Computed values

PET-MAD-S 1.6+D3(BJ) (machine-learned potential) gives SrCaBiBr (R3m) a unit cell volume (hexagonal axes) of 410.2 Å³ and a number of atoms in the cell of 12.
DFT-PBEsol gives Cu₂CdSiSe₂Te₂ (Fmm2) a unit cell volume (32 atoms) of 787.8 Å³.
WC predicts that Al (Fm3̄m) has a unit cell volume of 64.92 Å³ and a number of atoms in the cell of 4.
mBEEF predicts that Y₂Fe₂CSi₂ (C2/m) has a unit cell volume (Z = 2) of 212.4 Å³.